Simulation summary

According to DFT-r2SCAN, orthorhombic BF4In (Pmn21, no. 31) has a bandgap pressure coefficient α_P of -101 meV/GPa, a calculated band-gap deformation potential dE_g/d ln V of 1.10 eV, a calculated derivative of the smallest direct gap with respect to ln V of 2.06 eV and a modulus of hydrostatic compression of 10.9 GPa.
According to DFT-r2SCAN, Y2CoOs3 (R-3m) has a formation energy per atom of -0.3 eV atom⁻¹.
At the DFT-r2SCAN level, tetragonal Co2HfZr2 (P4/mbm, no. 127) shows a resistivity–mean free path product along the worst axis of 23.9 ×10⁻¹⁶ Ω m².
According to r2SCAN+rVV10 with HSE06 band edges, P-3m1 Mg3Sb2(0001)/Fd-3m Ge(111) has a valence band step from Ge to Mg3Sb2 of -0.173 eV and a conduction band step from Ge to Mg3Sb2 of -0.326 eV.
At the rev-vdW-DF2 level, hexagonal HfSSe (P63mc, no. 186) shows an electron effective mass of 0.51 m₀.
According to DFT-r2SCAN, La16CuAu23Al7I (P1) has a theoretical density of 10.16 g/cc, an E_coh per atom of 4.43 eV atom⁻¹ and a density of states at the Fermi level of 0.591 per eV per atom.
According to DD-RSH-CAM, a selenium-on-molybdenum antisite defect in trigonal Mo2S3Se (P3m1, no. 156) (Wyckoff site 1b, x = 1/3, y = 2/3, z = 0.49) has a (0/+) thermodynamic transition level above the valence band edge of 0.08 eV, a (0/+) thermodynamic transition level below the conduction band edge of 1.12 eV, a (−/0) thermodynamic transition level above the valence band edge of 0.81 eV and a (−/0) thermodynamic transition level below the conduction band edge of 0.39 eV.
At the r2SCAN with HSE06 band edges level, a chlorine substitutional on oxygen in triclinic KNa2O9P3 (P-1, no. 2) (Wyckoff site 2i, x = 0.39, y = 0.11, z = 0.23) shows a (−/+) thermodynamic transition level above the valence band edge of 4.50 eV and a (−/+) thermodynamic transition level below the conduction band edge of 2.65 eV.